PET-OMAD-S (machine-learned potential) gives lithium thiogallate (#160) a unit-cell volume (hexagonal axes) of 235.6 Å³ and a number of formula units Z of 3. MACE-MPA-0 (machine-learned potential) predicts that Cd1 K1 Li1 O2 (#156) has a conventional cell volume of 76.13 Å³ and a number of formula units Z of 1. DFT-PBEsol predicts that Au3 Sc4 Sn1 (#166) has a cell volume (hexagonal axes) of 471.0 Å³ and a number of atoms in the cell of 24. DFT (r2SCAN) predicts that hafnium nitride (#194) has a unit-cell volume of 46.03 Å³ and a number of formula units Z of 2. DFT-PBEsol gives Ag1 F5 K1 O1 Rb1 Ti1 (#44) a unit cell volume (Z = 2) of 321.4 Å³. LAK gives B2 Co3 Lu1 (#191) a unit cell volume of 65.76 Å³, a number of formula units Z of 1 and a volume per atom of 10.96 Å³. DFT (r2SCAN) gives Ba1 Ca2 Os4 Si4 (#107) a conventional cell volume of 460.7 Å³ and a number of formula units Z of 2. r2SCAN+rVV10 gives Ga2 Ge1 Mg1 N4 (#121) a cell volume V of 183.4 Å³, a number of atoms in the cell of 16 and a volume per atom of 11.46 Å³.